GGA-PBEsol run on ZnZr₄N₆ (No. 12), (111)-oriented surface finished: surface energy per unit area = 1.29 J m⁻²
WC run on Hf₃Si (No. 139), (100)-oriented surface, 8.2 Å thick film (remark: doubtful: it includes the strain energy of another functional's geometry) finished: surface energy per unit area = 1.82 J m⁻²